Calculated properties

Formula; Method; Energy change from the start [eV]
Si: silicon with 3 Si added, in charge state +2, structure 4171a9; PBEsol; -0.75